Simulation summary

Cu4SiP8 (I41/a)
functional: r²SCAN + spin-orbit coupling
remark: The undoped crystal's own electrons and holes change the coefficient by 10 μV/K or more up to 10¹⁸ per cm³ at 900 K, and the second set's often at heavier doping and lower temperature too. Those values hang on the gap, and on giving electrons and holes the same relaxation time. r2SCAN usually makes a gap too narrow. HSE06 gives these bands a gap of 1.91 eV
undoped conductivity over relaxation time (900 K): 0.0035 ×10¹⁸ per Ω m s

Ba3As2P (P-62m)
functional: HSE06 + spin-orbit coupling
undoped conductivity over relaxation time (a, 600 K): 0.00027 ×10¹⁸ per Ω m s
undoped conductivity over relaxation time (a, 900 K): 0.0099 ×10¹⁸ per Ω m s
undoped conductivity over relaxation time (c, 600 K): 0.0019 ×10¹⁸ per Ω m s
undoped conductivity over relaxation time (c, 900 K): 0.084 ×10¹⁸ per Ω m s